* Tl$_{4}$CdF$_{6}$ [R$\bar{3}$c]: r2SCAN meta-GGA energy above hull 42 meV/atom, cohesive energy 3.35 eV/atom, density 8.06 g/cm³, formation energy with spin-orbit coupling -1.941 eV/atom
* ZnMn$_{3}$O(PO$_{4}$)$_{3}$ [P2$_{1}$/m]: r²SCAN+U magnetic moment 0.20 μB/atom
* K$_{2}$BaTa$_{2}$O$_{7}$ [I4/mmm]: r2SCAN meta-GGA energy above hull 0.0 meV/atom, cohesive energy 6.29 eV/atom, density 6.48 g/cm³, formation energy with spin-orbit coupling -2.989 eV/atom
* Tl$_{2}$AgZnF$_{6}$ [I4/mmm]: r²SCAN shifted to the HSE06 gap refractive index at 589 nm (across c) 2.34, refractive index at 589 nm (along c) 1.90
* Ta$_{8}$Rh [I4/mmm]: PBEsol with spin–orbit coupling plasma energy 5.1 eV, root mean square Fermi speed 0.47 ×10⁶ m/s, states of both spins at Fermi level 0.78 per eV per atom, electron phonon coupling lambda 0.46, transport electron phonon coupling 0.46, phonon energy below which half of the transport coupling lies 15 meV
* Cs2Pm2PuS6 [C2/m]: r²SCAN+rVV10 hole mass (along b) 1.7 m_e, hole mass (along a) 2.0 m_e, hole mass (normal to the ab plane) 14 m_e
* Lu$_{4}$N$_{2}$O$_{3}$ [C2/m]: DFT (PBEsol) lowest optical phonon at the zone centre (negative if imaginary) 70.94 cm⁻¹, mean electronic relative permittivity 5.663, mean lattice thermal conductivity at 300 K 7.619 W/(m K), mean lattice thermal conductivity at 300 K with a single isotope of each element 7.622 W/(m K), long-wavelength refractive index (mean over directions) 2.380
* Cu$_{2}$HgSiSe$_{3}$S [Cm], point defect $\mathrm{Al_{Si}}$, at the defect's most favorable μ limit: r²SCAN with HSE06 band edges formation energy with Fermi level in mid gap 0.54 eV
* RbLu(CO$_{3}$)$_{2}$ [C2/c]: r2SCAN meta-GGA formation energy -2.28 eV/atom
* C$_{16}$H$_{16}$ClNO$_{3}$S [P2$_{1}$]: r²SCAN+rVV10 shifted to the HSE06 gap refractive index at long wavelengths 1.73, electronic permittivity 3.01, refractive index at 589 nm 1.77, birefringence at long wavelengths 0.174, birefringence at 589 nm 0.193, Abbe number 29
* SrZn$_{2}$Ti$_{2}$O$_{7}$ [Imm2]: r2SCAN meta-GGA highest mode slope 4.5 cm-1/GPa, highest mode Gruneisen parameter 0.66, least Gruneisen parameter of modes from 50 cm-1 0.1, bulk modulus 109 GPa
* W$_{2}$Ni$_{6}$Ru [C2/m]: r2SCAN meta-GGA interband ε2 (3 eV) 25, interband ε2 (5 eV) 8.7
* Ba4Au [Pm-3m]: DFT-LDA density of states within about 0.2 eV of the Fermi level 0.890 states/eV per atom
* Ba$_{2}$Zn$_{2}$P$_{2}$O [C2/m], conduction-band electrons: HSE06 with spin–orbit coupling Seebeck coefficient at 900 K (doping 1e+18 per cm³) -522 μV/K, Seebeck coefficient at 900 K (doping 1e+19 per cm³) -326 μV/K, Seebeck coefficient at 900 K (doping 1e+20 per cm³) -148 μV/K
* CsRbH$_{2}$S$_{2}$ [Pm], +1.5% (100) biaxial strain: HISS computed band gap 4.66 eV
* V$_{3}$Ir$_{2}$Pt [P4/mmm], (001) facet, terminated by a half-occupied layer of Pt, with V beneath: r2SCAN meta-GGA tensile surface stress averaged over directions 0.9 N/m
* Sr(N$_{3}$)$_{2}$ [Fddd], (010) facet, terminated by 2 N, with SrN$_{2}$ beneath: r2SCAN meta-GGA surface energy 0.40 J/m2
* Sr12Co10O27 [P1]: r²SCAN+U nearest neighbours (Co–O) 1.79 Å, nearest neighbours (Sr–O) 2.42 Å
* BaZnBi$_{2}$ [I4/mmm], p-type transport: HSE06 with spin–orbit coupling Seebeck coefficient at 300 K (doping 1e+18 per cm³) 38 μV/K, Seebeck coefficient at 300 K (doping 1e+19 per cm³) 38 μV/K, Seebeck coefficient at 300 K (doping 1e+20 per cm³) 38 μV/K, Seebeck coefficient at 300 K (doping 1e+21 per cm³) 19 μV/K
* C14H26Cu2N4O10 [P-1]: r²SCAN+rVV10 elastic constant (C44) 18.7 GPa, elastic constant (C55) 18.0 GPa, elastic constant (C66) 8.6 GPa, elastic constant (C14) 0.9 GPa, elastic constant (C15) 6.7 GPa, elastic constant (C16) -1.8 GPa
* Ba$_{2}$PdZn$_{3}$Sn$_{4}$ [P$\bar{4}$m2]: r2SCAN meta-GGA interband ε2 (0.5 eV) 63, interband ε2 (0.75 eV) 46, interband ε2 (1 eV) 30, interband ε2 (1.25 eV) 15, interband ε2 (1.5 eV) 12, interband ε2 (2 eV) 18
* LaNpF$_{6}$ [Amm2]: r²SCAN+U other spins edge below the valence band top 4.21 eV, other spins edge above the conduction band bottom 0.01 eV
* PbCd$_{2}$SSe$_{2}$ [P3m1]: DFT-LDA lowest optical phonon at the zone centre (negative if imaginary) 55.99 cm⁻¹
* Y$_{2}$N [R$\bar{3}$m], (10$\bar{1}$4) facet: r2SCAN meta-GGA work function 2.75 eV
* CdZnTe2 [R3m], self-trapped hole: r²SCAN+rVV10 (remark: no self-trapped carrier was found) trapping energy 0.00 eV
* Ba2ZnSi2O7 [C2/c], at 300 K: r2SCAN meta-GGA lattice thermal conductivity 3.2 W/(m K), isotopically pure lattice thermal conductivity 3.2 W/(m K), lattice thermal conductivity in 100 nm grains 2.3 W/(m K), lattice thermal diffusivity 1.6 mm²/s, isochoric heat capacity 2.01 MJ/(m³ K), heat capacity weighted anharmonic linewidth percent of frequency 2.5
* NaPbSeCl [R3m]: PET-OMat-S (machine-learned potential) lowest optical phonon at the zone centre (negative if imaginary) 68.70 cm⁻¹, mean lattice thermal conductivity at 300 K 0.824 W/(m K), lattice thermal conductivity across the c axis at 300 K 0.940 W/(m K), lattice thermal conductivity along the c axis at 300 K 0.592 W/(m K), mean lattice thermal conductivity at 300 K with a single isotope of each element 0.825 W/(m K)
* ordered Ga$_{0.5}$Al$_{0.5}$Bi [R3m]: r²SCAN+rVV10 shear modulus 25.4 GPa, Young's modulus 64.3 GPa, Poisson ratio 0.27, density 6.74 g/cm³, hydrostatic bulk modulus 45.6 GPa, universal anisotropy index 0.55
* CoIr6B3 [P21/m]: r2SCAN meta-GGA nearest neighbours (Ir–B) 2.11 Å, nearest neighbours (Co–Ir) 2.60 Å
* Rh$_{2}$WO$_{6}$ [P4$_{2}$/mnm]: r2SCAN meta-GGA plasma frequency 0.23 eV, rms Fermi velocity 1.20 ×10⁵ m/s, lowest plasma frequency 0.23 eV, highest plasma frequency 0.24 eV
* K4SnO4 [P-1], V on Sn's site: r²SCAN with HSE06 band edges (remark: further charges may be stable; Its formation energy is below zero at every Fermi level, so either the crystal takes up this defect in bulk, or a competing phase that would limit it isn't listed) zero phonon line (hole capture at charge 0) 3.01 eV, relaxation energy (hole capture at charge 0) 1.12 eV, mean phonon energy (hole capture at charge 0) 75 meV, lower bound on the Huang Rhys factor (hole capture at charge 0) 15.0, classical barrier to nonradiative capture (hole capture at charge 0) 0.80 eV, emission peak if radiative (hole capture at charge 0) 1.89 eV
* LiCuHfSe$_{3}$ [P2$_{1}$/m]: r2SCAN meta-GGA computed least direct gap 0.52 eV, computed band gap with spin-orbit coupling 0.47 eV